First-principles data

Formula	Space group	System	Functional	Remark	Heat of solution from its element [eV]
δ-Sb2Te	-	isolated Hf impurity	r²SCAN+rVV10	it replaces Sb; with a chemical potential of 0.0 eV for the replaced atom	-1.48
Ba4Rh3NbO12	R-3m	dilute Co solute	r2SCAN meta-GGA	it replaces Rh; with a chemical potential of -1.62 eV for the replaced atom	-2.60
CaF2-type nickel disilicide	-	isolated Zr impurity	r2SCAN meta-GGA	it replaces Si; with a chemical potential of -0.1 eV for the replaced atom	0.06
Mo15S19	P63/m	dilute Al solute	r2SCAN meta-GGA	it replaces S; with a chemical potential of -1.47 eV for the replaced atom	-0.02
CoNiSi4	P4/mmm	isolated S impurity	r2SCAN meta-GGA	it replaces Si; with a chemical potential of -0.32 eV for the replaced atom	1.14
Sc5Ge4	Pnma	isolated Ca impurity	r2SCAN meta-GGA	it replaces Sc; with a chemical potential of -1.18 eV for the replaced atom	-0.64